DFT results

[r²SCAN] K/β-Ga2O3(001) metal-semiconductor junction: γ_int = -0.74 J m-2
[HSE06] Cs3FeBr5 (space group I4/mcm), Te_Br defect (next to 1 Fe), sublattice concentration 1/20: a-axis length = 9.894 Å, unit cell dimension c = 15.37 Å, average nearest-neighbor distance at the doped site = 2.433 Å, relative change in mean atomic volume = 1.094 %
[r2SCAN+D3(BJ)] Rb2KRhF6 (space group Fm-3m): calculated Eg = 2.85 eV
[r²SCAN] YbFe6Ga6 (space group Immm): shear modulus = 74.2 GPa, Young modulus = 185 GPa, negative ratio of transverse to axial strain = 0.25, mass density = 8.41 g cm⁻³, inverse volume compressibility = 124 GPa, universal anisotropy index A^U = 0.62